Within GGA-PBEsol, H5 Pd2 Rh1 (#119) is found to have a volume of the conventional unit cell of 119.0 Å³ and a number of atoms in the cell of 16.
Co1 Mo7 (#229) was studied in PET-OMat-S (machine-learned potential), where its volume of the conventional unit cell equals 243.6 Å³ and its number of formula units Z equals 2.